formula & symmetry & case & theory & remark & result \\
\hline
C10H20MnO12 & P-1, triclinic & - & r2SCAN + spin-orbit coupling & - & spin magnetisation 0.16 T \\
K4P3 & Cmcm, orthorhombic & holes in the valence band & r2SCAN + spin-orbit coupling & The undoped crystal's own electrons and holes change the coefficient by 10 μV/K or more up to 10²¹ per cm³ at 300 K, up to 10²¹ at 600 K and up to 10²¹ at 900 K, and the second set's often at heavier doping and lower temperature too. Those values, of which some even have their sign reversed, hang on the overlap, and on giving electrons and holes the same relaxation time. r2SCAN can close a real gap. HSE06 gives these bands no gap & S at carrier concentration 1e+21 cm⁻³ and T = 300 K 1 uV/K \\
Nb3HfO6 & R-3, rhombohedral & fluorine on the oxygen site, 18f (0.08, 0.5, 0.83), growth conditions giving the lowest defect formation energy & r2SCAN with HSE06 band edges & - & midgap formation energy 0.90 eV \\
FeBr3 (iron(III) bromide) & R-3, rhombohedral & T/K = 300 & r2SCAN+U+rVV10 & - & median group speed of heat-carrying modes in the direction of poorest heat conduction 1.3 km s⁻¹; median lifetime of phonons carrying heat along the worst-conducting direction 17 ps \\